We ran r2SCANh on cubic Ag2O (space group Pn-3m) and found that its theoretical smallest direct gap is 0.968 eV. In the lab, it shows a band gap of 1.2 eV (300 K).